Calculated properties

Crystal, Space group, Functional, Result
AgTaO3, R-3c, MACE-MPA-0 (machine-learned potential), cell volume (hexagonal axes) 375.2 Å³; number of formula units Z 6
BaCoO3, Cmcm, r²SCAN+U, cell volume 302.4 Å³; number of formula units Z 4
Ag12Sn3Sb, Fmm2, DFT-PBEsol, cell volume (64 atoms) 1169 Å³; volume per atom 18.27 Å³
MgGaAt5, P-1, r²SCAN+rVV10, cell volume (Z = 2) 603.5 Å³; volume per atom 43.11 Å³
Ni4CoAu2In3, Pm, MACE-MPA-0 (machine-learned potential), cell volume 166.1 Å³; number of formula units Z 1; volume per atom 16.61 Å³
C18H13Br3N2O, P-1, r²SCAN+rVV10, cell volume 842.1 Å³; number of formula units Z 2
ordered MgTe0.5S0.5, P4/mmm, SevenNet-l3i5 (machine-learned potential), cell volume (4 atoms) 89.19 Å³; volume per atom 22.30 Å³
Ag3AsSe4, P-43m, PET-OMAD-S (machine-learned potential), cell volume (Z = 1) 202.0 Å³
double perovskite Sr2YSbO6, -, DFT (r2SCAN), cell volume (20 atoms) 281.2 Å³
PbLa2Te4, I-42d, hybrid DFT (HSE06), cell volume 917.8 Å³; number of formula units Z 4
Pt2NiIn, P4/mmm, hybrid DFT (HSE06), cell volume 61.39 Å³; number of formula units Z 1
SbBSe, R-3m, rVV10, "cell volume (hexagonal axes, Z = 6) 356.3 Å³"
Pt5S5O3, Cm, HSEsol, cell volume (26 atoms) 445.4 Å³; volume per atom 17.13 Å³
wurtzite Si0.5Ge0.5, -, GFN1-xTB (tight binding), cell volume (4 atoms) 92.63 Å³
Ir3Zn, P63/mmc, DFT (r2SCAN), cell volume 112.7 Å³; number of formula units Z 2
AlGaH6, Imma, PET-OMat-S (machine-learned potential), cell volume 390.4 Å³; number of formula units Z 4; volume per atom 12.20 Å³